Simulation summary

At the MACE-MPA-0 (machine-learned potential) level, Ni2Se3S (space group C2/m) (C2/m order with 29% unlike pairs) (remark: doubtful: it includes the strain energy of another functional's geometry) shows an energy difference ΔE with respect to the C2/m arrangement having 42% dissimilar-atom pairs of -0.808 meV atom⁻¹.